Computed values

Crystal, Symmetry, Functional, Average partial charge on yttrium by Bader partitioning [e], Average partial charge on ruthenium by Bader partitioning [e], Average partial charge on indium by Bader partitioning [e]
Y11Ru4In9, Cmmm, DFT-r2SCAN, 1.50, -1.71, -1.07